Computed values

According to r²SCAN, Mg8IrAg2 in Immm has a L* of 81, a CIELAB red-green coordinate a* of -1, a CIE 1976 b* coordinate of -6 and a chroma in the CIE L*a*b* colour space of 6. At the r²SCAN level, Cu12AuGa3 in P4/mmm shows a L* of 87, a CIELAB red-green coordinate a* of 1, a CIE 1976 b* coordinate of 10 and a chroma in the CIE L*a*b* colour space of 10. According to r²SCAN, La2YMgC in P4/mmm has a L* of 76, a CIELAB red-green coordinate a* of 1, a CIE 1976 b* coordinate of -1 and a chroma in the CIE L*a*b* colour space of 1. At the r²SCAN level, ScZrCu4Ga2 in P-6m2 shows a L* of 76, a CIELAB red-green coordinate a* of -4, a CIE 1976 b* coordinate of -1 and a chroma in the CIE L*a*b* colour space of 4. According to r²SCAN, LaAgSn in P-6m2 has a L* of 75, a CIELAB red-green coordinate a* of -3, a CIE 1976 b* coordinate of 7 and a chroma in the CIE L*a*b* colour space of 8. At the r²SCAN level, Ca2Au3Ga6 in P-62m shows a L* of 81, a CIELAB red-green coordinate a* of 2, a CIE 1976 b* coordinate of 2 and a chroma in the CIE L*a*b* colour space of 3. According to r²SCAN+rVV10, Sr2ScZrAs4 in P2/m has a L* of 67, a CIELAB red-green coordinate a* of -3, a CIE 1976 b* coordinate of 11 and a chroma in the CIE L*a*b* colour space of 11. According to r²SCAN, Sr3Ni2Cu4P6 in Immm has a L* of 68, a CIELAB red-green coordinate a* of 10, a CIE 1976 b* coordinate of 11 and a chroma in the CIE L*a*b* colour space of 15. At the r²SCAN level, HoNiSb2 in P4/nmm shows a L* of 72, a CIELAB red-green coordinate a* of 6, a CIE 1976 b* coordinate of -10 and a chroma in the CIE L*a*b* colour space of 12. According to r²SCAN, Sc4GeAs3 in Pm-3m has a L* of 67, a CIELAB red-green coordinate a* of 1, a CIE 1976 b* coordinate of -3 and a chroma in the CIE L*a*b* colour space of 3. At the r²SCAN level, RuRh2Al3 in P4/mmm shows a L* of 73, a CIELAB red-green coordinate a* of 0.00, a CIE 1976 b* coordinate of 2 and a chroma in the CIE L*a*b* colour space of 2. According to r²SCAN, MgNbRh2 in I4/mmm has a L* of 77, a CIELAB red-green coordinate a* of 3, a CIE 1976 b* coordinate of -2 and a chroma in the CIE L*a*b* colour space of 4. At the r²SCAN level, Zr6CoPt2 in Amm2 shows a L* of 80, a CIELAB red-green coordinate a* of -1, a CIE 1976 b* coordinate of 2 and a chroma in the CIE L*a*b* colour space of 3. At the r²SCAN level, Ba2ScPt4Ga3 in P-4m2 shows a L* of 75, a CIELAB red-green coordinate a* of 0.00, a CIE 1976 b* coordinate of 4 and a chroma in the CIE L*a*b* colour space of 4. According to r²SCAN, FeRh2Pt in I-4m2 has a L* of 88, a CIELAB red-green coordinate a* of 0.00, a CIE 1976 b* coordinate of 1 and a chroma in the CIE L*a*b* colour space of 1. According to r²SCAN, ordered Sn0.25Ge0.75 in P-4m2 has a L* of 71, a CIELAB red-green coordinate a* of 2, a CIE 1976 b* coordinate of -3 and a chroma in the CIE L*a*b* colour space of 3. According to r²SCAN, PtCu2Zn in P4/mmm has a L* of 84, a CIELAB red-green coordinate a* of 1, a CIE 1976 b* coordinate of 7 and a chroma in the CIE L*a*b* colour space of 7. According to r²SCAN+rVV10, Ba2Ni in P63mc has a L* of 75, a CIELAB red-green coordinate a* of -1, a CIE 1976 b* coordinate of -2 and a chroma in the CIE L*a*b* colour space of 3. At the r²SCAN level, Sc2MnCuC in P4/mmm shows a L* of 70, a CIELAB red-green coordinate a* of 0.00, a CIE 1976 b* coordinate of -1 and a chroma in the CIE L*a*b* colour space of 1. According to r²SCAN, ZrTi4N in C2/c has a L* of 80, a CIELAB red-green coordinate a* of -1, a CIE 1976 b* coordinate of 2 and a chroma in the CIE L*a*b* colour space of 3. At the r²SCAN level, WCoRu2 in P4/mmm shows a L* of 86, a CIELAB red-green coordinate a* of 1, a CIE 1976 b* coordinate of 1 and a chroma in the CIE L*a*b* colour space of 1. At the r²SCAN level, Pd7Cu2 in P-31m shows a L* of 86, a CIELAB red-green coordinate a* of 1, a CIE 1976 b* coordinate of 3 and a chroma in the CIE L*a*b* colour space of 3. According to r²SCAN, HfNbMo2 in Fm-3m has a L* of 76, a CIELAB red-green coordinate a* of 3, a CIE 1976 b* coordinate of 1 and a chroma in the CIE L*a*b* colour space of 3. According to r²SCAN, LaYMo2Si2C in Cm has a L* of 76, a CIELAB red-green coordinate a* of -2, a CIE 1976 b* coordinate of 3 and a chroma in the CIE L*a*b* colour space of 4.